Computed values

Ge1 Li1 Mg4 Pd4 Sb3 (Pmm2) by r2SCAN+rVV10 -> energy above competing phases 20 meV/atom